Simulation summary

## 2H-SnS$_{2}$ (P$\bar{3}$m1)
rev-vdW-DF2 results
unit cell volume: 69.02 Å³
number of formula units Z: 1

## MnFeScTe$_{3}$ (P$\bar{6}$c2)
r²SCAN results
unit cell volume: 291.5 Å³
number of atoms in the cell: 12
volume per atom: 24.29 Å³

## Pb3CdCl8 (C222)
r2SCAN+rVV10 results
volume of the unit cell (24 atoms): 775.7 Å³
volume per atom: 32.32 Å³

## NaMn2As2 (I4/mmm)
r²SCAN results
conventional cell volume: 199.0 Å³
number of formula units Z: 2

## Mg$_{4}$Se$_{3}$S (P$\bar{4}$3m)
PBEsol results
unit cell volume: 201.6 Å³
number of formula units Z: 1
volume per atom: 25.20 Å³

## Pb$_{2}$CdSn$_{2}$S$_{5}$ (R3m)
r²SCAN results
unit cell volume (hexagonal axes, Z = 3): 735.1 Å³

## Nb$_{2}$CN (Pmmn)
r²SCAN results
unit cell volume (Z = 2): 88.39 Å³
volume per atom: 11.05 Å³

## Sr$_{3}$Hf$_{2}$PbO$_{9}$ (P$\bar{3}$m1)
PBEsol0 results
cell volume: 208.9 Å³
number of formula units Z: 1

## ordered Hf$_{0.75}$Zr$_{0.25}$O$_{2}$ (P$\bar{4}$2m)
PBE results
unit cell volume: 135.2 Å³
number of atoms in the cell: 12

## SrLa$_{2}$Al$_{2}$TiO$_{9}$ (I4/mmm)
HSE06 results
volume of the unit cell: 667.8 Å³
number of formula units Z: 4

## Ga$_{6}$AlSb$_{7}$ (R3m)
LDA results
conventional cell volume (hexagonal axes): 1171 Å³
number of atoms in the cell: 42
volume per atom: 27.87 Å³

## In2AsSb (R3m)
PBE results
unit-cell volume (hexagonal axes): 800.3 Å³
number of atoms in the cell: 24
volume per atom: 33.34 Å³

## MoSi2O7 (P63/mmc)
r2SCAN+rVV10 results
volume of the conventional unit cell: 307.8 Å³
number of formula units Z: 2

## ordered PbHf$_{0.5}$Zr$_{0.5}$O$_{3}$ (Fm$\bar{3}$m)
MACE-MPA-0 (machine-learned potential) results
cell volume V: 585.2 Å³
number of atoms in the cell: 40

## CSe$_{2}$ (Cmce)
r2SCAN+D3(BJ) results
unit cell volume: 346.7 Å³
number of formula units Z: 4

## Au$_{2}$S$_{3}$ (Fdd2)
PBEsol results
cell volume V: 806.3 Å³
number of atoms in the cell: 40

## ordered Ba$_{0.25}$Sr$_{0.75}$ZrO$_{3}$ (Pm)
r²SCAN results
volume of the conventional unit cell: 283.0 Å³
number of atoms in the cell: 20

## WIr2 (Cmcm)
LDA results
cell volume V: 170.8 Å³
number of atoms in the cell: 12

## ordered Si$_{0.5}$Ge$_{0.5}$ (Imm2)
PET-OMAD-S (machine-learned potential) results
unit cell volume (12 atoms): 254.7 Å³

## Pt$_{2}$AuCu (R$\bar{3}$m)
PBEsol results
volume of the unit cell (hexagonal axes, Z = 3): 176.4 Å³

## Ga2PSb (Pmc21)
LDA results
unit-cell volume (8 atoms): 188.5 Å³
volume per atom: 23.57 Å³

## ordered W$_{0.5}$Mo$_{0.5}$Se$_{2}$ (Cm)
PET-OMat-S+D3(BJ) (machine-learned potential) results
cell volume (12 atoms): 238.1 Å³

## Zr$_{2}$Ti$_{2}$CuAg (P4mm)
LDA results
cell volume: 102.6 Å³
number of formula units Z: 1

## VNbCN (R-3m)
r²SCAN results
conventional cell volume (hexagonal axes, 24 atoms): 239.0 Å³